Computed values

r2SCAN+rVV10 run on Sr(H2PO2)2 [C2/c] finished: effective hole mass parallel to b = 2.4 m0, [10−1] hole mass = 3.5 m0, hole effective mass at 21° from the c* axis = 8.5 m0